DFT results

Calculations on Ni4GaGe (#26) with DFT-r2SCAN yield an interband ε2 at 3 eV of 9.2 and an interband ε2 at 5 eV of 10.
With DFT-r2SCAN, we obtain for YIr2Ga3 (#63) an interband ε2 at 3 eV of 9.0 and an interband ε2 at 5 eV of 11.